Computed values

Formula & Space group & Functional & Result \\
\hline
TaW5Mo4 & P4/mmm & r2SCAN & nearest neighbours (W–Mo) 2.73 Å; nearest neighbours (Ta–W) 2.79 Å \\
Y₄TiSi₂O₉F₆ & Cmcm & r2SCAN & nearest neighbours (Si–O) 1.62 Å; nearest neighbours (Ti–O) 1.88 Å; nearest neighbours (Y–F) 2.19 Å \\